Computed values

| Compound | Symmetry | Method | Average volume per atom [Å³ per atom] |
|---|---|---|---|
| SrZn3O4 | Pm-3m | MACE-MPA-0 (machine-learned potential) | 12.3 |
| YbCoGaO4 | R3m | r²SCAN+U | 12.0 |